Simulation summary

## Sn2PdSc6 [P-62m, hexagonal]
r²SCAN results
formation energy relative to the convex hull: 31 meV/atom
cohesion energy: 4.50 eV/atom
total density of states (TDOS) at EF: 0.68 per eV per atom
band value of the electronic specific heat coefficient: 14.49 mJ/(mol K²)
theoretical density: 4.99 g cm⁻³
energy of formation including the spin-orbit interaction: -0.638 eV/atom

## Sn3PdY [Cmmm, orthorhombic]
r²SCAN results
formation energy relative to the convex hull: 60 meV/atom
cohesion energy: 4.14 eV/atom
total density of states (TDOS) at EF: 0.27 per eV per atom
band value of the electronic specific heat coefficient: 3.15 mJ/(mol K²)
theoretical density: 7.41 g cm⁻³
energy of formation including the spin-orbit interaction: -0.538 eV/atom

## La2FeGa6 [Fm-3m]
r²SCAN results
formation energy relative to the convex hull: 59 meV/atom
cohesion energy: 3.84 eV/atom
total density of states (TDOS) at EF: 0.32 per eV per atom
band value of the electronic specific heat coefficient: 6.84 mJ/(mol K²)
theoretical density: 6.92 g cm⁻³

## AlCuRhZr [F-43m, cubic]
r²SCAN results
formation energy relative to the convex hull: 61 meV/atom
cohesion energy: 5.32 eV/atom
total density of states (TDOS) at EF: 0.64 per eV per atom
band value of the electronic specific heat coefficient: 6.00 mJ/(mol K²)
theoretical density: 7.66 g cm⁻³